According to PBEsol on HSE06 bands+SOC, holes in 1T-HfS2 [P-3m1] (remark: The mobility isn't shown to be converged with the carriers' mesh of wavevectors; The power factor isn't converged with the carriers' mesh of wavevectors) has an effective DOS N_eff (T = 300 K) of 12 ×10¹⁹ per cm³, a model-predicted Seebeck coefficient α at a doping level of 1e18 cm⁻³ and T = 300 K of 550 μV/K, a modeled (S²σ)_max at 300 K of 6.9 μW/(cm K²), an optical permittivity ε_opt of 7.50, a low-frequency dielectric constant ε(0) of 31.1 and a high-energy cut-off of the phonon spectrum of 40 meV.